HfSiC2 (P-4m2), -2% uniaxial strain along [100] / DFT (PBEsol) / lowest zone-center optical phonon frequency (negative if imaginary): 203.2 cm-1
Tl2PbSe3 (C2/m) / PET-OMAD-S (machine-learned potential) / lowest zone-center optical phonon frequency (negative if imaginary): 24.19 cm-1
T2-MgAl2C2, -3% uniaxial strain along [11-20] / DFT (PBEsol) / lowest zone-center optical phonon frequency (negative if imaginary): 205.9 cm-1 / mean κ_lat (T = 300 K): 17.91 W/m·K / κL (⊥ c, 300 K): 20.27 W/m·K / κL along the c axis at 300 K: 13.20 W/m·K / mean κ_lat of the monoisotopic crystal at T = 300 K: 18.39 W/m·K
HfIr3 (Pm-3m) / DFT (r2SCAN) / lowest zone-center optical phonon frequency (negative if imaginary): 132.0 cm-1
PdCuSn2 (P-3m1) / PET-OMat-S (machine-learned potential) / lowest zone-center optical phonon frequency (negative if imaginary): 108.5 cm-1
Ag3Zn3AlSn (Pm) / SevenNet-0 (machine-learned potential) / lowest zone-center optical phonon frequency (negative if imaginary): 35.67 cm-1
CsBrF6 (cesium hexafluorobromate) (R-3) / DFT (PBEsol) / lowest zone-center optical phonon frequency (negative if imaginary): 42.39 cm-1
BiScAl2N4 (R-3m) / PET-OMAD-S (machine-learned potential) / lowest zone-center optical phonon frequency (negative if imaginary): 49.30 cm-1